Simulation summary

## Ti2Ni2InSb [I-42d]
hybrid DFT (HSE06) results
energy of formation: -0.56 eV/atom

## Ru4LiGaGe2 [P4/mmm]
DFT (PBEsol) results
energy of formation: -0.24 eV/atom

## W2Mo2P3Te2 [#160]
r²SCAN+D4 results
energy of formation: -0.42 eV/atom

## Ru3RhSn8 [#89]
SevenNet-0 (machine-learned potential) results
energy of formation: -0.29 eV/atom

## MnIr2Al3 [P4/mmm]
PET-OMat-S (machine-learned potential) results
energy of formation: -0.73 eV/atom

## Tl2Pb2USe6 [#12]
r²SCAN+rVV10 results
energy of formation: -0.78 eV/atom

## Cu2MgCl4 [#39]
DFT (r2SCAN) results
remark: doubtful: it includes the strain energy of another functional's geometry
energy of formation: -1.17 eV/atom

## IrNi4 [#87]
hybrid DFT (HSE06) results
energy of formation: -0.05 eV/atom

## Tl2Ti2O7 [#62]
DFT (r2SCAN) results
energy of formation: -2.12 eV/atom

## CeMnPuO6 [P42nm]
r²SCAN+U results
energy of formation: -2.85 eV/atom

## Ca6InO8 [#225]
DFT (r2SCAN) results
energy of formation: -2.81 eV/atom

## SrMgO4 [C2]
WC results
energy of formation: -1.86 eV/atom

## ScMgPdIn [#216]
DFT (r2SCAN) results
energy of formation: -0.57 eV/atom

## EuPdAt4O12 [#5]
DFT (r2SCAN) results
energy of formation: -0.75 eV/atom

## Na2HgSiS2Se2 [#5]
DFT (PBEsol) results
energy of formation: -0.72 eV/atom

## CoGaB [I4/mmm]
DFT (r2SCAN) results
energy of formation: 0.04 eV/atom

## Y4AsTe2S [P2/m]
r²SCAN+rVV10 results
energy of formation: -1.86 eV/atom

## YSn4Te2 [#164]
DFT (PBEsol) results
energy of formation: -0.45 eV/atom

## PdTe4 [#53]
r²SCAN+rVV10 results
energy of formation: -0.14 eV/atom

## NaPtGa2 [Cmcm]
r²SCAN+rVV10 results
energy of formation: -0.49 eV/atom

## EuPdH3 [#221]
DFT (r2SCAN) results
energy of formation: -0.59 eV/atom

## Ca2Au3Ga [#69]
DFT (r2SCAN) results
energy of formation: -0.74 eV/atom

## Bi3InTe6 [#166]
r²SCAN+rVV10 results
energy of formation: -0.29 eV/atom

## YInCO [P63mc]
DFT (PBEsol) results
energy of formation: -1.18 eV/atom